Simulation summary

We ran r2SCAN on cubic V₄SiTe₄S₄ in #216 and found that its valence-band separation E_v1 − E_v2 within the VBM spin channel is 0.02 eV.
We ran r²SCAN+rVV10 on monoclinic NbCs₂Br₄F₂ in #12 and found that its valence-band separation E_v1 − E_v2 within the VBM spin channel is 1.55 eV.